DFT results

| compound | space group | system | functional | result |
|---|---|---|---|---|
| Sc3FeO6 | Cmc2_1, No. 36 | (001)-layered antiferromagnetic order | Hartree-Fock | net magnetization 0.0 μB/atom |
| antiperovskite Co3InN | - | - | DFT-r2SCAN | lightness (L*) 74; a* value 3; colour coordinate b* 8; CIELAB chroma 8 |
| ThTiPt4Al2 | R-3m, No. 166 | - | DFT-r2SCAN | Fermi-level density of states g(E_F) in the presence of SOC 0.38 per eV per atom |
| Cs3IO5 | Cmcm, No. 63 | - | DFT-r2SCAN | atomic volume 22 A^3/atom |